Computed values

crystal & space group & system & theory & remark & result \\
\hline
CsLiCdO2 & C2/m & - & r2SCAN+D3(BJ)-ATM & doubtful & harmonic mean of the directional hole effective masses 2.302 m_e \\
AuAlS$_2$ & P4$_2$/m & - & WC & doubtful: it relaxed to a cell whose proportions differ from the given one's by over 8% & harmonic mean of the directional hole effective masses 0.646 m_e; G$_H$ 10.32 GPa; Hill-averaged Young's modulus 26.85 GPa; elastic constant C$_{11}$ 29.08 GPa; elastic constant C$_{12}$ 16.38 GPa \\
C$_{10}$H$_6$S$_2$ & P$\bar{1}$ & under 1.5 GPa pressure & rVV10 & doubtful & harmonic mean of the directional hole effective masses 2.528 m_e \\
PbHgS$_2$ & P2$_1$/m & - & DFT-LDA & - & harmonic mean of the directional hole effective masses 0.846 m_e \\
Sr$_2$Pb$_4$TeSe$_5$ & C2 & - & mBEEF & - & harmonic mean of the directional hole effective masses 0.241 m_e \\
KAuCl4 & C2/c & - & LAK & - & harmonic mean of the directional hole effective masses 3.102 m_e \\
LaHTe$_2$ & P2$_1$/m & - & BLYP & doubtful & harmonic mean of the directional hole effective masses 0.991 m_e \\
WMoS3Te & - & sheet, +0.8% biaxial strain in its plane & GGA-PBEsol & - & harmonic mean of the directional hole effective masses 4.153 m_e; strain energy 1.670 meV per atom; average in-plane stress (tensile positive) 1.218 N/m \\
SrHfSb$_2$O$_8$ & P$\bar{3}$ & using the SrHfP$_2$O$_8$ cell parameters & GGA-PBEsol & doubtful & harmonic mean of the directional hole effective masses 2.005 m_e \\
C5FeS5 & C2/c & - & DFT-LDA & - & harmonic mean of the directional hole effective masses 1.927 m_e \\
VMnAl$_2$ & F$\bar{4}$3m & - & optB86b-vdW & doubtful: the gap is so narrow that the bands may be inverted & harmonic mean of the directional hole effective masses 0.532 m_e \\
Cd2PCl2 & C2/m & - & GGA-PBEsol & doubtful & harmonic mean of the directional hole effective masses 0.971 m_e \\
YInGe$_2$O$_7$ & C2 & - & r²SCAN & - & harmonic mean of the directional hole effective masses 1.468 m_e; maximum zone-centre vibrational frequency of the computational cell 918.3 cm⁻¹ \\
RbTlIn$_2$ICl$_3$ & Pm & - & GGA-PBEsol & doubtful & harmonic mean of the directional hole effective masses 0.471 m_e \\
VNbO5 & P4/nmm & -0.75% uniaxial strain along [100] & optB88-vdW & - & harmonic mean of the directional hole effective masses 2.297 m_e; strain energy 0.329 meV per atom; uniaxial stress (tension positive) -1.018 GPa \\
bismuth bromide & P2$_1$/c & ε = +1% along [010], all other strain components zero & vdW-DF2 & doubtful & harmonic mean of the directional hole effective masses 2.634 m_e \\